{"formula": "ZnAuAgHf", "sg": "F-43m", "case": "Mössbauer hyperfine parameters of 197Au", "xc": "r2SCAN meta-GGA", "Mössbauer quadrupole splitting of gold [mm/s]": 0.00}